Simulation summary

formula	symmetry	case	theory	remark	result
Pt<sub>2</sub>RhRuFe<sub>2</sub>	P4mm, tetragonal	1/1 superlattice	PBEsol+SOC	not the ground state	calculated band gap 0.00 eV
TaNb12Al3	Pmmm	-	DFT (r2SCAN)	-	interband ε2 (3 eV) 18; interband ε2 (5 eV) 11
Sc<sub>2</sub>AsSe	P6<sub>3</sub>/mmc, hexagonal	-	DFT (r2SCAN)	-	highest phonon energy 34 meV
marsturite (NaCaMn<sub>3</sub>Si<sub>5</sub>O<sub>15</sub>H)	-	-	r2SCAN+U	-	bulk modulus 105 GPa
MgSrNI	P-6m2, hexagonal	-	GLLB-SC	-	hole mass (harmonic mean over directions) 0.529 m_e
Ba2VSi2O8	P4bm	-	r2SCAN+U	has imaginary modes	most imaginary phonon frequency -27 cm-1; highest phonon frequency 1092 cm-1; highest longitudinal phonon frequency at gamma 1089 cm-1
Bi2Si2O7	C2/m	electrons	r2SCAN with spin–orbit coupling	-	Seebeck coefficient at 900 K (doping 1e+18 per cm³) -620 μV/K; Seebeck coefficient at 900 K (doping 1e+19 per cm³) -422 μV/K; Seebeck coefficient at 900 K (doping 1e+20 per cm³) -231 μV/K; Seebeck coefficient at 900 K (doping 1e+21 per cm³) -81 μV/K
AgIn₂AsTe₂	#119	-	r2SCAN+rVV10	-	mean phonon frequency (Ag) 81 cm-1; mean phonon frequency (In) 116 cm-1; mean phonon frequency (As) 166 cm-1; mean phonon frequency (Te) 109 cm-1
Cr<sub>2</sub>Sr<sub>6</sub>Li<sub>2</sub>ON<sub>8</sub>	P-1, triclinic	-	DFT (r2SCAN)	-	energy above hull 0.0 meV/atom; cohesive energy 4.51 eV/atom; density 4.48 g/cm³
Sn<sub>2</sub>Ge<sub>3</sub>Se<sub>6</sub>	C2, monoclinic	-	MACE-MPA-0 (machine-learned potential)	-	formation energy -0.30 eV per atom
Cr4Ru8Be3Sn	Pm-3m	-	DFT-LDA	-	magnetic moment 0.12 μB per atom
AlRhFeTi	F-43m, cubic	vacant Fe site (Va<sub>Fe</sub>), optimal growth conditions for forming the defect	r2SCAN with HSE06 band edges	further charges may be stable	formation energy with Fermi level at valence band top (charge -2) 1.56 eV
RuTaS<sub>4</sub>	Amm2, orthorhombic	-	r2SCAN+rVV10	-	quadrupole coupling size (Ta) 1817 MHz; highest NQR line (Ta) 388 MHz
Al<sub>3</sub>Cu<sub>2</sub>PtZr<sub>3</sub>	P-62m, hexagonal	-	DFT (r2SCAN)	-	calculated band gap 0.00 eV
La<sub>2</sub>CaSrTe<sub>4</sub>	P2/m, monoclinic	-	r2SCAN+rVV10	-	states at the Fermi level 0.47 per eV per atom
GaMnB	Cmmm, orthorhombic	-	MACE-MPA-0 (machine-learned potential)	-	bulk modulus 159 GPa